Computed values

Task: estimate the DFT (r2SCAN) result for tetragonal Lu2ScInN4 (P4/mmm).
Answer: calculated bandgap 0.4 eV

Q: What does DFT (r2SCAN) give for monoclinic Cs4(HSeO4)2(H3AsO4)(SeO4) (P21)?
A: The nearest-neighbour H–O distance is 1.01 Å, the nearest-neighbour Se–O distance is 1.62 Å, the nearest-neighbour As–O distance is 1.64 Å and the nearest-neighbour Cs–O distance is 2.98 Å.

Q: What does DFT (r2SCAN) give for monoclinic BaPt2Ge2 (C2/m) (remark: metallic, and in good metals electrons carry most of the heat)?
A: The K/G is 2.42, the vl is 3.19 km s⁻¹, the transverse sound velocity is 1.65 km s⁻¹, the vm is 1.85 km s⁻¹, the θ_Debye is 193 K and the κL,min is 0.44 W/(m K).

Task: estimate the r²SCAN + spin-orbit coupling result for holes in the valence band of hexagonal diamond silicon (P63/mmc) (remark: The undoped crystal's own electrons and holes change the coefficient by 10 μV/K or more up to 10¹⁸ per cm³ at 600 K and up to 10¹⁹ at 900 K, and the second set's often at heavier doping and lower temperature too. Those values, of which some even have their sign reversed, hang on the gap, and on giving electrons and holes the same relaxation time. r2SCAN usually makes a gap too narrow. HSE06 gives these bands a gap of 0.95 eV).
Answer: Seebeck coefficient at 300 K and a carrier concentration of 1e+18 cm⁻³ 426 μV/K, Seebeck coefficient at 300 K and a carrier concentration of 1e+19 cm⁻³ 239 μV/K and Seebeck coefficient at 300 K and a carrier concentration of 1e+20 cm⁻³ 88 μV/K

Q: What does r²SCAN+rVV10 give for Pm-3m TiTc(100) on I4/mmm Sr3Ti2O7(001)?
A: The minimum interfacial distance is 2.06 Å and the potential step due to the interface dipole is 2.62 eV.

Task: estimate the DFT (r2SCAN) result for tetragonal SnTiSe4 (P-42c) (under an applied pressure of 4.5 GPa).
Answer: density of states N(E) averaged over approximately EF ± 0.4 eV 0.178 states/eV per atom

Task: estimate the DFT (r2SCAN) result for tetragonal HfTiGe (I4/mmm) (remark: metallic, and in good metals electrons carry most of the heat).
Answer: K/G 1.76, vl 5.10 km s⁻¹, transverse sound velocity 2.90 km s⁻¹, vm 3.22 km s⁻¹, θ_Debye 368 K and κL,min 0.89 W/(m K)

Task: estimate the DFT (r2SCAN) result for monoclinic PdPt6Zn2 (C2/m) (remark: metallic, and in good metals electrons carry most of the heat).
Answer: K/G 3.95, vl 4.15 km s⁻¹, transverse sound velocity 1.81 km s⁻¹, vm 2.04 km s⁻¹, θ_Debye 247 K and κL,min 0.71 W/(m K)